Within PET-OMAD-S (machine-learned potential), GaAl3Sb4 in I-42m is found to have a lowest zone-centre optic mode frequency (negative when imaginary) of 63.27 cm^-1, a mean coefficient of linear thermal expansion at T = 300 K of 3.431 ppm/°C, a Grüneisen constant γ at 300 K of 0.373, a Cp at 300 K of 184.40 J/(mol K) and an entropy (298.15 K) of 276.32 J/(mol K).
Within r²SCAN, Na2ZnS2 in Ibam is found to have an isochoric molar heat capacity at 50 K of 36.0 J/(mol K), an isochoric molar heat capacity at 100 K of 77.5 J/(mol K), an isochoric molar heat capacity at 200 K of 108.0 J/(mol K), an isochoric molar heat capacity at 298 K of 116.5 J/(mol K), an isochoric molar heat capacity at 600 K of 122.5 J/(mol K) and an isochoric molar heat capacity at 1000 K of 124.0 J/(mol K).
potassium calcium bromide (KCaBr3) in Pnma was studied in r2SCAN+rVV10, where its isochoric molar heat capacity at 50 K equals 65.5 J/(mol K), its isochoric molar heat capacity at 100 K equals 100.0 J/(mol K), its isochoric molar heat capacity at 200 K equals 117.0 J/(mol K), its isochoric molar heat capacity at 298 K equals 121.0 J/(mol K), its isochoric molar heat capacity at 600 K equals 124.0 J/(mol K) and its isochoric molar heat capacity at 1000 K equals 124.5 J/(mol K).
Within r²SCAN, Ti6NiSb2 in P-62m is found to have an energy above the convex hull of 0.0 meV atom⁻¹, an E_coh of 4.69 eV per atom, a Fermi-level density of states of 0.65 per eV per atom, a bare linear specific-heat coefficient γb of 13.68 mJ/(mol K²), a density of 6.23 g/cm^3 and a formation energy per atom including spin-orbit coupling of -0.485 eV per atom.
face-centered cubic palladium (Pd) (-1.6% biaxial strain in the (110) plane) was studied in PBEsol+DMFT, where its linear specific heat coefficient γ equals 6.357 mJ/(mol K²). Experimentally, unstrained Pd (Fm-3m) has a Sommerfeld coefficient of 9.4 mJ/(mol K²).
Within r²SCAN, AuZn3 in P63/mmc is found to have an energy above the convex hull of 20 meV atom⁻¹, an E_coh of 2.12 eV per atom, a Fermi-level density of states of 0.20 per eV per atom, a bare linear specific-heat coefficient γb of 1.84 mJ/(mol K²), a density of 10.13 g/cm^3 and a formation energy per atom including spin-orbit coupling of -0.179 eV per atom. When AuZn3 (Pm-3n) is measured, the formation enthalpy is -93.8 kJ/mol (298 K).
YNiRh2 in R-3m was studied in r²SCAN, where its energy above the convex hull equals 21 meV atom⁻¹, its E_coh equals 5.47 eV per atom, its Fermi-level density of states equals 0.60 per eV per atom, its bare linear specific-heat coefficient γb equals 5.64 mJ/(mol K²) and its density equals 9.10 g/cm^3.
Within PBEsol+DMFT, the Ti5Mn4Cu (110) surface in P4/mmm (4.2 Å film) is found to have a linear specific heat coefficient γ of 108.6 mJ/(mol K²).